Compound  Symmetry  System  Theory  D(E) averaged from about 0.2 eV below to about 0.2 eV above E_F [states/eV per atom]
tetragonal PdRuHfSi2  I-4m2, tetragonal  same cell size and shape as HfRuNiSi2  PBE  0.363